DFT results

Calculations on CrNb3Se6 in P1 with r2SCAN meta-GGA yield a net magnetic moment of 3.0 μB/formula unit.
Calculations on alpha-AlH4Na with r²SCAN+rVV10 yield a net magnetic moment of 0.00 μB/formula unit.
Calculations on AuBiSeTe in Cm with r²SCAN+rVV10 yield a net magnetic moment of 0.00 μB/formula unit.
Calculations on KCr20S32 in C2/m with r2SCAN meta-GGA (remark: the magnetic order is undecided) yield a net magnetic moment of 45.00 μB/formula unit.
With r2SCAN meta-GGA, we obtain for BaH2Pd in P4/mmm a net magnetic moment of 0.00 μB/formula unit.
Calculations on B3BiC3PdSc2 in P-6 with r2SCAN meta-GGA yield a net magnetic moment of 0.00 μB/formula unit.
With r2SCAN meta-GGA, we obtain for InCr3S5 in C2/m a net magnetic moment of 0.00 μB/formula unit.
Calculations on BaF8HgNa2 in P2/m with r2SCAN meta-GGA yield a net magnetic moment of 0.00 μB/formula unit.
With PBE+U, we obtain for MnO5SiZn2 in P4/nmm (remark: another spin order may be lower) a net magnetic moment of 5.00 μB/formula unit.
With r2SCAN meta-GGA, we obtain for MnCoAl2 in P4/mmm (remark: doubtful) a net magnetic moment of 1.86 μB/formula unit.
Calculations on Na2Ba3Sr3Ca2B6N12 in P-1 with HSE06 hybrid DFT yield a net magnetic moment of 0.00 μB/formula unit.
Calculations on Lu2O4Zn in Pnma with r2SCAN meta-GGA yield a net magnetic moment of 0.00 μB/formula unit.
Calculations on In5MnPt6 in Immm with optB88-vdW (remark: another spin order may be lower) yield a net magnetic moment of 4.30 μB/formula unit.
Calculations on BaSrZrNbO6 in F-43m with r2SCAN meta-GGA yield a net magnetic moment of 0.00 μB/formula unit.
Calculations on Ca2F8MoNa in Cmmm with r²SCAN+U yield a net magnetic moment of 3.0 μB/formula unit.
Calculations on Eu5S12Zr3 in P-62m with r2SCAN meta-GGA (remark: the magnetic order is undecided) yield a net magnetic moment of 33.0 μB/formula unit.
With AM05, we obtain for L10 MnNi in P4/mmm a net magnetic moment of 0.00 μB/formula unit.
Calculations on C2CaO6Pb in R-3 with r²SCAN+rVV10 yield a net magnetic moment of 0.00 μB/formula unit.
Calculations on Ti7Zn3 in C2/m with r2SCAN meta-GGA yield a net magnetic moment of 0.00 μB/formula unit.
With r²SCAN+rVV10, we obtain for CsSbSe3 in Immm a net magnetic moment of 0.00 μB/formula unit.
Calculations on InO6V3 in R3 with HSE06 hybrid DFT (remark: another spin order may be lower) yield a net magnetic moment of 6.0 μB/formula unit.
Calculations on Cd2Pt2Sr in I4/mmm with r2SCAN meta-GGA yield a net magnetic moment of 0.00 μB/formula unit.
Calculations on FeHf3Rh2 in P4/mmm with HSE06 hybrid DFT (remark: doubtful: the cell isn't fully relaxed) yield a net magnetic moment of 1.82 μB/formula unit.
Calculations on As2MoTe2 in R-3m with r²SCAN+rVV10 yield a net magnetic moment of 0.00 μB/formula unit.